Simulation summary

We ran derived from HSE06, and from the study of self-trapping (r²SCAN, with the carrier's self-interaction removed), with any spin-orbit correction on orthorhombic HgBeF₄ (space group Ama2) and found that its theoretical Eg (incl. any SOC shift) − STH level depth is 1.65 eV.

We ran derived from HSE06, and from the study of self-trapping (r²SCAN+rVV10, with the carrier's self-interaction removed), with any spin-orbit correction on rhombohedral K₃Cu(CN)₄ (space group R3c) and found that its theoretical Eg (incl. any SOC shift) − STH level depth is 3.54 eV.

When triclinic MgSn₂F₉ (space group P1̄) is calculated with derived from HSE06, and from the study of self-trapping (r²SCAN, with the carrier's self-interaction removed), with any spin-orbit correction, the theoretical Eg (incl. any SOC shift) − STH level depth is 1.73 eV.

We ran derived from HSE06, and from the study of self-trapping (r²SCAN, with the carrier's self-interaction removed), with any spin-orbit correction on monoclinic K₂Ge₂O₅ (space group P2₁/c) and found that its theoretical Eg (incl. any SOC shift) − STH level depth is 2.74 eV.

When Cs9Rb10In(N3)20 (space group P1) is calculated with derived from HSE06, and from the study of self-trapping (r²SCAN+rVV10, with the carrier's self-interaction removed), with any spin-orbit correction, the theoretical Eg (incl. any SOC shift) − STH level depth is 1.93 eV.